Calculated properties

rubidium uranate (No. 139) was studied in r2SCAN, where its highest LO frequency of the IR-active modes equals 766 cm⁻¹.

LaBiSnO6 (No. 163) was studied in r2SCAN, where its highest LO frequency of the IR-active modes equals 622 cm⁻¹.